DFT results

With r2SCAN with HSE06 band edges, we obtain for a sulfur vacancy defect (Vac(S)) in Cu2BeSiS4 (space group I-42m, No. 121) (optimal growth conditions for forming the defect) a ΔEf(q = +2) with the Fermi energy at the VBM of 1.71 eV, a ΔEf(q = +1) with the Fermi energy at the VBM of 2.51 eV, a ΔEf(q = 0) with the Fermi energy at the VBM of 1.85 eV, a ΔEf(q = -1) with the Fermi energy at the VBM of 3.61 eV and a ΔEf(q = -2) with the Fermi energy at the VBM of 5.69 eV.

Calculations on C12H8S4 (space group P-1) with r2SCAN+rVV10 yield a vibrational Helmholtz free energy at 50 K of 188 meV atom⁻¹, a vibrational Helmholtz free energy at 100 K of 187 meV atom⁻¹, a vibrational Helmholtz free energy at 200 K of 181 meV atom⁻¹, a vibrational Helmholtz free energy at 298 K of 171 meV atom⁻¹, a vibrational Helmholtz free energy at 600 K of 120 meV atom⁻¹ and a vibrational Helmholtz free energy at 1000 K of 14 meV atom⁻¹.

Calculations on Ba5Sn4O13 (space group P4/mmm) with DFT-r2SCAN yield a ρ of 6.97 g/cm³, an E_compound − E_competing phases of 1 meV atom⁻¹ and a cohesive energy Ec of 5.25 eV atom⁻¹.

With r2SCAN+D3(BJ), we obtain for SbGaSe2Te (space group R3m, No. 160) (at 8 GPa) a mean atomic volume of 22.5 Å³/atom.

Calculations on CaZnV2O6 (space group P-1) with r2SCAN+U yield an average net Bader charge per Ca atom of 1.63 e, an average net Bader charge per Zn atom of 1.34 e, an average net Bader charge per V atom of 2.15 e and an average net Bader charge per O atom of -1.21 e.

With r2SCAN+rVV10, we obtain for GaHfCl5 (space group C2/c) a principal EFG component Vzz at the Ga site of 1.91 ×10²¹ V/m², an EFG asymmetry parameter η at the Ga site of 0.18, a Ga quadrupolar coupling magnitude of 7.89 MHz, a highest pure quadrupole resonance frequency of gallium of 3.97 MHz, a principal EFG component Vzz at the Hf site of 29.9 ×10²¹ V/m² and an EFG asymmetry parameter η at the Hf site of 0.46.

With r2SCAN with HSE06 band edges, we obtain for chlorine at the oxygen position (Cl(O)) in TiSnO4 (space group I41md, No. 109) (at (0, 0.2, 0.24) on the 8b Wyckoff position) (remark: further charges may be stable) a N_unpaired (q = +1) of 0.00 and a N_unpaired (q = 0) of 1.

Calculations on La2Fe3Ni (space group R-3m, No. 166) with DFT-r2SCAN yield a Drude plasma frequency of 2.18 eV, an rms band velocity at the Fermi level of 1.65 ×10⁵ m/s, an electrical resistivity times electron MFP of 19.5 ×10⁻¹⁶ Ω m², a min. plasma freq. of 1.47 eV, a largest intraband plasma frequency of 2.45 eV and a product of resistivity and electron mean free path along the most favourable axis of 15.9 ×10⁻¹⁶ Ω m².